| Crystal | Space group | Case | Functional | Remark | Result |
|---|---|---|---|---|---|
| SrGaC | C2/m | - | r²SCAN | - | volume 22 Å3/atom |
| In5GaP4Bi2 | P3m1 | - | r²SCAN | without LO-TO splitting | top zone-centre optical mode 335 cm⁻¹ |
| Ca2BiI | C2/c | - | r²SCAN | - | total magnetic moment per atom 0.0 μ_B/atom |
| Sc2AlMoO6 | R3 | - | r2SCAN+U | - | rms atomic displacement of scandium per Cartesian direction at 0 K 0.040 Å; rms atomic displacement of aluminum per Cartesian direction at 0 K 0.043 Å; rms atomic displacement of molybdenum per Cartesian direction at 0 K 0.031 Å; rms atomic displacement of oxygen per Cartesian direction at 0 K 0.052 Å |
| Li2CeMgSe4 | P2/m | - | r²SCAN | - | enthalpy of formation -1.6 eV per atom |
| La3MnGaS7 | P63 | - | r²SCAN | without LO-TO splitting | top zone-centre optical mode 380 cm⁻¹ |
| Pnnm Pd2B(110)/P-4m2 InGaP2(100) [zincblende (110)] | - | - | r2SCAN+rVV10 | - | shortest interatomic distance across the interface 2.39 Å; interface dipole potential -0.12 eV |
| SrPt2InSb | P21/m | - | HSE06 | - | calculated electronic band gap 0.0 eV |
| RuNi2Cu2Al5 | - | (110)-oriented film, thickness ≈ 8 Å, indices referred to the ordered cell, Pt substituted for the outermost Al | optB88-vdW | - | density of states N(E) averaged over approximately E_F ± 0.2 eV 0.628 states/eV per atom |
| UOCl4 | I4/m | - | r2SCAN+rVV10 | - | 3p-projected electron count per Cl site in the occupied bands 5.1; band center ε_3p − E_VBM of occupied Cl states -1.21 eV |
| TaRuRhIn | F-43m | 99Ru Mössbauer spectroscopy | r²SCAN | - | Ru isomer shift relative to Ru metal -0.36 mm/s; nuclear quadrupole coupling constant of ruthenium 0.00 mm/s |
| Y2PtSi3 | Imm2 | - | r²SCAN | - | reflectance (λ = 450 nm) 48 %; reflectance (λ = 550 nm) 47 %; reflectance (λ = 633 nm) 47 %; reflectance (λ = 650 nm) 48 % |
| ZnMnSi4O10 | P4/ncc | - | r2SCAN+U | - | hull distance 67 meV atom⁻¹; density ρ 3.33 g/cm³ |
| Hf13TaAs14 | P63 | - | r²SCAN | - | enthalpy of formation -1.1 eV per atom |
| Ca2Tl3Al | Cm | - | AM05 | doubtful: it includes the strain energy of another functional's geometry | enthalpy of formation -0.3 eV per atom |
| AmOCl | P4/nmm | - | r²SCAN | - | magnitude of the spin contribution to the americium magnetic moment in the presence of SOC 5.26 μB; spin contribution to the total magnetic moment with SOC 5.84 μB per formula unit |
| Ca3CuON2 | P4/mmm | - | r²SCAN | - | Cu–N nearest-neighbor distance 1.79 Å; Ca–O nearest-neighbor distance 2.33 Å |
| C6H11NO4 | C2 | - | r2SCAN+rVV10 | - | electron effective mass along b 3.0 m₀; conduction-band effective mass 24° off the bc-plane normal 3.1 m₀; electron effective mass at 5° from [10−1] 6.4 m₀ |
| (NH4)2Cu3(PO3F)4 | P21/c | - | r2SCAN+U+rVV10 | - | hull distance 0.0 meV atom⁻¹; density ρ 3.12 g/cm³ |
| TaNi2Te2S | P21/m | - | r2SCAN+rVV10 | - | energy of exfoliation 22.4 meV/Å²; exfoliation energy 71 meV atom⁻¹; Fermi-level DOS of the isolated layer 0.51 per eV per atom; monolayer work function 4.83 eV; layer thickness z_max − z_min from atomic coordinates 3.92 Å |
| Cs2AuAs | Cmcm | (001) biaxial strain, ε = +1.5% | LDA | doubtful: it relaxed to a cell whose proportions differ from the given one's by over 8% | energy difference ΔE with respect to the unstrained lattice 2.559 meV atom⁻¹; mean biaxial stress (tension positive) 0.835 GPa |
| Ag4CdHgSn2S4Se4 | P1 | P = 2 GPa | r²SCAN | - | volume 25 Å3/atom |
| ScCr3O9 | Cc | - | r2SCAN+U | - | average electron effective mass 7.30 m₀ |
| Ba2YAlS5 | Cmc21 | - | r2SCAN+rVV10 and r2SCAN | - | dimensionless Fröhlich coupling strength for electrons 1.80; polaron binding energy E_pol (electron) 60 meV; polaronic electron mass 0.70 m₀; Fröhlich coupling constant α for holes 2.70; hole polaron binding energy 92 meV |